Computed values

When tetragonal Ca2BiTaO6 (I4/m, no. 87) is calculated with optB88-vdW, the unit cell volume is 286.5 Å³, the number of atoms in the cell is 20 and the volume per atom is 14.33 Å³.

We ran GGA-PBEsol on elpasolite cesium sodium lanthanum chloride and found that its volume of the unit cell (Z = 4) is 1291 Å³.

When tetragonal PtNi2Si (I-4m2, no. 119) is calculated with MACE-MPA-0 (machine-learned potential), the volume of the unit cell is 96.71 Å³ and the number of formula units Z is 2.

We ran GGA-PBE on Ag2TaNbO6 (P4/mmm) and found that its cell volume (10 atoms) is 127.3 Å³.

When tetragonal RuPt (P4/nmm, no. 129) is calculated with HSE06 hybrid DFT, the unit-cell volume (Z = 2) is 56.61 Å³.

When trigonal RbFeO6I (P312, no. 149) is calculated with MACE-MPA-0 (machine-learned potential), the volume of the conventional unit cell (9 atoms) is 162.1 Å³.

We ran r2SCAN meta-GGA on La5GdN6 (P1) and found that its unit cell volume is 218.5 Å³ and its number of formula units Z is 1.

We ran GGA-PBE on Y2Sc4AlInN8 (P-1) and found that its unit cell volume is 195.3 Å³, its number of formula units Z is 1 and its volume per atom is 12.20 Å³.

When tetragonal Au2AgZn (P4/mmm, no. 123) is calculated with r2SCAN meta-GGA, the conventional cell volume (Z = 1) is 66.00 Å³ and the volume per atom is 16.50 Å³.

We ran PET-OMAD-S (machine-learned potential) on TaRuN2 (P321) and found that its unit cell volume (Z = 3) is 130.2 Å³ and its volume per atom is 10.85 Å³.

We ran r2SCAN meta-GGA on belovite-type NaSr3Gd(PO4)3F and found that its unit cell volume (42 atoms) is 564.1 Å³ and its volume per atom is 13.43 Å³.

When orthorhombic SrNiF4 (Cmc2_1, no. 36) is calculated with r2SCAN+U, the unit cell volume is 321.6 Å³, the number of formula units Z is 4 and the volume per atom is 13.40 Å³.